DFT results

LiVN2 (I-42d); r2SCAN meta-GGA; heat of formation -1.00 eV atom⁻¹
MnHg2Ga4Sn2 (P2/m); r2SCAN meta-GGA; calculated VBM–CBM gap 0.00 eV
Zr6In2S (Fm-3m); r2SCAN meta-GGA; mean net atomic charge of Zr from Bader analysis 0.74 e; mean net atomic charge of In from Bader analysis -1.24 e; mean net atomic charge of S from Bader analysis -1.93 e
palladium (111) on a HgCdO2 (11-1) substrate, coincidence cell 2; r2SCAN+rVV10; closest atomic contact across the interface 2.07 angstrom; interface dipole 0.583 eV
LaPtAlN (P4/nmm); r2SCAN meta-GGA; calculated VBM–CBM gap 0.00 eV
m-HfO2, Lu_Hf-Lu_Hf complex; HSE06 hybrid DFT (remark: the host may rearrange around Lu_Hf–Lu_Hf(0)); binding energy of the complex for neutral pair from neutral constituents (energy released on pairing) 1.15 eV
L12 TiNi3; MACE-MPA-0 (machine-learned potential); K0 201 GPa
Mg2CrTa2O8 (P-1); r2SCAN+U; Bader volume averaged over Mg sites 4.7 Å^3; Bader volume averaged over Cr sites 10.2 Å^3; Bader volume averaged over Ta sites 9.4 Å^3; Bader volume averaged over O sites 13.7 Å^3
Pb4Ge3Sn (R3m); PET-OMat-S (machine-learned potential); atomic volume 34.8 Å3/atom
Hf2WAl (P4/mmm); r2SCAN meta-GGA; unscreened Drude plasma energy 4.30 eV; lowest bare plasma energy over all polarisations 3.45 eV; position of the lowest plasmon resonance 19.32 eV; solar absorptance at zero transmittance 48 %; visible light transmittance of a 10 nm film 21 %; hyperbolic window width 0.00 eV
SiS2-type BeI2, Cu_Be; r2SCAN+rVV10 with HSE06 band edges; emission bandwidth at 300 K for electron capture by a center of charge 0 0.28 eV
Zr2Ag3Al2 (Cmmm); r2SCAN meta-GGA; plasma energy ħω_p 3.60 eV; rms band velocity at the Fermi level 4.63 ×10⁵ m/s; ρλ 19.0 ×10⁻¹⁶ Ω m²; lowest free-carrier plasma energy 2.56 eV; maximum plasma energy ħω_p 4.14 eV; ρλ along the most favorable axis 14.5 ×10⁻¹⁶ Ω m²
TaNi2Si3 (P-4m2); HSE06 hybrid DFT; heat of formation -0.33 eV atom⁻¹
PdPt5Cu4 (P4/mmm); r2SCAN meta-GGA; σ_abs/V for a small spherical nanoparticle in water at λ = 400–700 nm 17 μm²/μm³; σ_abs/V for a small spherical nanoparticle in water at λ = 700–1350 nm 3.2 μm²/μm³
Sr3LaMn2O8 (Amm2); Meep, on r2SCAN; wire-grid polarizer extinction ratio at 248 nm 17.1 dB; wire-grid polarizer transmittance at 248 nm 54 %
La2FeAuN (P4/mmm); r2SCAN + spin-orbit coupling; local orbital moment on Fe for spin quantisation along the c axis 0.077 μB; orbital moment per Fe atom (M ∥ a) 0.036 μB; orbital moment per Au atom (M ∥ a) -0.003 μB
BaZrN2 (R-3m), -0.8% biaxial strain in the (10-10) plane; r2SCAN meta-GGA; lattice parameter along the a axis 3.421 angstrom; c lattice constant 18.76 angstrom; ρ_calc 6.766 g/cm3; mean NN distance 2.405 angstrom; distance from nitrogen to the closest atom in its first coordination shell 2.280 angstrom; distance from nitrogen to the furthest atom in its first coordination sphere 2.298 angstrom
Fm-3m Ag(111) on P63/mmc Ti2AlC(0001); r2SCAN+rVV10; interfacial work of separation 3.29 J m⁻²; closest atomic contact across the interface 2.62 angstrom; work function of Ag minus that of Ti2AlC -0.36 eV
Ca2Mn2As2N (I4/mmm); r2SCAN meta-GGA; per-atom electron population of the occupied N(2p) states 4.5; normalized first moment of the occupied N 2p projected density of states about EF -3.88 eV
pyrochlore La2Hf2O7 (Fd-3m), Cl on O's site, site 48f at 0.42 0.12 0.12, in the growth that favours it most; r2SCAN with HSE06 band edges; formation energy for EF in the middle of the band gap 0.58 eV
monoclinic molybdenum dioxide (010) on a gallium(II) sulfide (0001) substrate; r2SCAN+rVV10; closest atomic contact across the interface 3.06 angstrom; interface dipole 0.274 eV
Li5Hf2F13 (C2/m); r2SCAN meta-GGA; closest Li–F contact distance 1.93 angstrom; closest Hf–F contact distance 2.03 angstrom
Ba2Mg4GaSn3 (P-4m2); v2-sregTM; N(E) within ~0.2 eV of EF 0.384 states/eV per atom
Sr3Ni2O6 (R-3c); r2SCAN+U; ρ_calc 5.65 g/cm3; energy above the lowest-energy combination of other phases -8 meV/atom
YHI2 (R3m); r2SCAN+rVV10; energy separation between the two highest valence bands 0.34 eV
single-layer zirconium diselenide supported on tantalum nitride (110); r2SCAN+rVV10; energy per unit area to separate the interface into unrelaxed slabs 1.804 J m⁻²; monolayer–substrate separation 2.454 angstrom; work function Φ of the contact 4.481 eV; change in E_vac after adding the 2D layer 0.516 eV
HfCrAl5 (P4/mmm); r2SCAN meta-GGA; closest Cr–Al contact distance 2.52 angstrom; NN Al–Al separation 2.80 angstrom; closest Hf–Al contact distance 2.89 angstrom
La5Ni2In (I4/mcm); r2SCAN meta-GGA; d ln M/d ln V 2.70; B 43.9 GPa
Ca3AgAl3Sn2 (P-62m); r2SCAN meta-GGA; main component Vzz of the EFG tensor at Al -1.08 ×10²¹ V/m²; asymmetry parameter of the electric field gradient at Al 0.01; absolute value of eQV_zz/h at the aluminum nucleus 3.82 MHz; max. NQR freq. (Al) 1.15 MHz; main component Vzz of the EFG tensor at Sn -21.4 ×10²¹ V/m²; asymmetry parameter of the electric field gradient at Sn 0.00
Ag3Pt5 (Amm2); HSE06 hybrid DFT; calculated VBM–CBM gap 0.00 eV
LuPO4 (P4/nbm); ωB97X; calculated VBM–CBM gap 11.74 eV [observed: LuPO4 (I41/amd): band gap = 8.27 eV (approximate)]
MgZnS2 (Pmc21), -3.6% uniaxial strain along [010]; DFT (PBEsol); atomic volume 20.6 Å3/atom